Simulation summary

Crystal	Symmetry	Theory	Volume of the unit cell [Å³]	Number of formula units Z
Ag2AlGaSe4	I-4	PET-MAD-S 1.6 (machine-learned potential)	395.7	2